Simulation summary

Compound; Space group; Method; Result
Hf₂N₂S; P3̄m1, #164; r2SCAN; "average Hf vibrational frequency ωav 152 cm⁻¹; average N vibrational frequency ωav 565 cm⁻¹; average S vibrational frequency ωav 232 cm⁻¹"
AgCrO₂ (silver chromite); P2/c, #13; r2SCAN+U; "average Ag vibrational frequency ωav 126 cm⁻¹; average Cr vibrational frequency ωav 317 cm⁻¹; average O vibrational frequency ωav 486 cm⁻¹"
Bi2Te3; P-3m1; r2SCAN+rVV10; "average Bi vibrational frequency ωav 69 cm⁻¹; average Te vibrational frequency ωav 89 cm⁻¹"
PtIn; C2/m; r2SCAN; "average Pt vibrational frequency ωav 93 cm⁻¹; average In vibrational frequency ωav 126 cm⁻¹"
Ba₃ZnTa₂O₉ (barium zinc tantalate); P3̄m1, #164; r2SCAN; "average Ba vibrational frequency ωav 110 cm⁻¹; average Zn vibrational frequency ωav 157 cm⁻¹; average Ta vibrational frequency ωav 183 cm⁻¹; average O vibrational frequency ωav 399 cm⁻¹"
CrLaSe₃; Pnma, #62; r2SCAN; "average La vibrational frequency ωav 101 cm⁻¹; average Cr vibrational frequency ωav 214 cm⁻¹; average Se vibrational frequency ωav 144 cm⁻¹"
ordered inverse spinel MnMg₂O₄; -; r2SCAN+U; "average Mg vibrational frequency ωav 349 cm⁻¹; average Mn vibrational frequency ωav 352 cm⁻¹; average O vibrational frequency ωav 480 cm⁻¹"
ZnNa₂Br₄; Pnma, #62; r2SCAN+rVV10; "average Na vibrational frequency ωav 147 cm⁻¹; average Zn vibrational frequency ωav 150 cm⁻¹; average Br vibrational frequency ωav 97 cm⁻¹"